Formula & Space group & Method & Result \\
\hline
tetragonal WPt$_{4}$Ag$_{3}$ & I4/mmm & r²SCAN & volume of the unit cell (Z = 2) 255.9 Å³ \\
monoclinic AgFe$_{2}$O$_{4}$ & P2/m & r²SCAN & unit-cell volume (7 atoms) 89.95 Å³ \\
cubic LaPdSi & P2$_{1}$3 & PBEsol & volume of the unit cell (12 atoms) 262.8 Å³ \\
hexagonal SrZnSi & P$\bar{6}$m2 & HSE06 & unit cell volume (Z = 1) 72.95 Å³ \\
triclinic (Te$_{4}$)(S$_{2}$O$_{6}$) & P$\bar{1}$ & r2SCAN+rVV10 & unit-cell volume (12 atoms) 236.9 Å³; volume per atom 19.74 Å³ \\
orthorhombic CoPtB$_{2}$ & Amm2 & PBEsol & unit cell volume (8 atoms) 72.92 Å³ \\
monoclinic Mg$_{2}$P$_{2}$O$_{7}$ & P2$_{1}$/c & r²SCAN & cell volume V 232.3 Å³; number of formula units Z 2; volume per atom 10.56 Å³ \\
spinel CdAl$_{2}$O$_{4}$ & - & PBE & cell volume V 609.0 Å³; number of atoms in the cell 56 \\
orthorhombic scandium bismuth aluminum oxide Sc2BiAl3O9 & Cmmm & PBE & cell volume 306.0 Å³; number of formula units Z 2 \\
trigonal ordered GeS0.5Se0.5Te & P3m1, no. 156 & r2SCAN+rVV10 & unit cell volume (6 atoms) 148.0 Å³ \\
orthorhombic YFe$_{5}$P$_{3}$ & Pnma & r²SCAN & conventional cell volume 479.2 Å³; number of atoms in the cell 36; volume per atom 13.31 Å³ \\
monoclinic Zr$_{2}$TiTe$_{6}$ & C2/m & rVV10 & volume of the conventional unit cell 545.2 Å³; number of atoms in the cell 18 \\
rock-salt GeSe & - & rVV10 & volume of the unit cell (Z = 4) 189.0 Å³; volume per atom 23.62 Å³ \\
tetragonal V$_{2}$RuOs$_{2}$Te & I4/mmm & r2SCANh & unit cell volume 431.8 Å³; number of atoms in the cell 24 \\
tetragonal ScZrSi$_{2}$As$_{2}$ & P4mm & r2SCAN-L & unit cell volume 109.8 Å³; number of formula units Z 1 \\
low quartz (SiO$_{2}$) & - & MACE-MPA-0 (machine-learned potential) & unit cell volume 120.4 Å³; number of formula units Z 3; volume per atom 13.37 Å³ \\
orthorhombic Ca$_{7}$IrN$_{6}$ & Ibam & r²SCAN & volume of the conventional unit cell 896.6 Å³; number of atoms in the cell 56; volume per atom 16.01 Å³ \\
monoclinic Cd$_{3}$ZnSe$_{4}$ & Pm & LDA & unit cell volume 208.6 Å³; number of formula units Z 1 \\
rhombohedral Na$_{2}$Cl$_{3}$ & R$\bar{3}$c & r²SCAN & cell volume V (hexagonal axes) 727.1 Å³; number of formula units Z 6; volume per atom 24.24 Å³ \\
TlSc(SO4)2 & P-3m1 & r2SCAN+rVV10 & unit cell volume (Z = 1) 185.3 Å³ \\
trigonal BaRu$_{2}$O$_{6}$ & P$\bar{3}$1m & r2SCAN+rVV10 & volume of the unit cell (9 atoms) 132.6 Å³ \\
monoclinic Ag$_{2}$ZnSiS$_{2}$Te$_{2}$ & C2 & vdW-DF-C09 & volume of the unit cell 384.6 Å³; number of atoms in the cell 16 \\
RbKTe5 & Cm & PET-OMat-S (machine-learned potential) & unit-cell volume (14 atoms) 563.4 Å³ \\
cubic SiP$_{2}$O$_{7}$ & Pa$\bar{3}$ & r²SCAN & volume of the unit cell 449.6 Å³; number of atoms in the cell 40 \\
hexagonal BaAgBi & P6$_{3}$/mmc & WC & cell volume (6 atoms) 192.9 Å³ \\
monoclinic NiTi$_{2}$P$_{2}$O$_{10}$ & P2$_{1}$/c & PBE+U & unit cell volume (30 atoms) 356.7 Å³ \\
triclinic MnGa$_{2}$S$_{3}$O & P1 & PBEsol & unit cell volume (7 atoms) 133.3 Å³ \\
zircon-type YAsO4 & I41/amd & r²SCAN & unit cell volume 314.4 Å³; number of formula units Z 4 \\
rhombohedral SrCa$_{2}$Al$_{2}$O$_{6}$ & R$\bar{3}$m & r2SCAN+rVV10 & cell volume V (hexagonal axes, 99 atoms) 1380 Å³ \\
tetragonal KAlTe$_{2}$ & I$\bar{4}$2d & LDA & unit cell volume 530.3 Å³; number of formula units Z 4 \\
CaSb2O6 & C2/m & optPBE-vdW & volume of the conventional unit cell 261.0 Å³; number of formula units Z 2 \\
Li4Sn3S8 & R-3m & r²SCAN & unit-cell volume (hexagonal axes, Z = 3) 914.4 Å³ \\